Simulation summary

| crystal | space group | system | method | remark | change in total magnetization [μB] |
|---|---|---|---|---|---|
| InMoO4 | Cmmm | neutral In vacancy, In-rich | r2SCAN+U | - | -3 |
| orthorhombic VCaO₃ | Pnma | neutral calcium monovacancy, Ca-rich conditions | r2SCAN+U | - | 0.0 |
| Ba₃ScCO₃F₇ | Cmcm | neutral carbon monovacancy, C-rich conditions | r2SCAN meta-GGA | - | 0.0 |
| SnBeAsP | I2₁2₁2₁ | neutral tin monovacancy, Sn-rich conditions | r2SCAN meta-GGA | ends as As on Sn's site beside a vacancy of As | 0.0 |
| LuVO3 | Pnma | neutral O vacancy, site 8d at 0.19 0.56 0.69, O-rich | r2SCAN+U | - | 2 |
| Ni₂CaO₄ | P2/c | neutral calcium monovacancy, Wyckoff 2e, x = 0, y = 0.14, z = 0.25, calcium-rich growth conditions | r2SCAN+U | - | -2 |
| ZnAg₂SiS₄ | Pc | neutral silicon monovacancy, Si-rich conditions | r2SCAN meta-GGA | - | 0.0 |
| double perovskite TiNiLa₂O₆ | - | neutral oxygen monovacancy, Wyckoff 4e, x = 0.25, y = 0.72, z = 0.46, oxygen-rich growth conditions | r2SCAN+U | - | 0.0 |
| KCr(SO4)2 | P-3 | neutral O vacancy, site 2d at 1/3 2/3 0.11, O-rich | r2SCAN+U | - | 0.0 |
| HfBaF₆ | Cmme | neutral hafnium monovacancy, Hf-rich conditions | r2SCAN meta-GGA | - | 0.0 |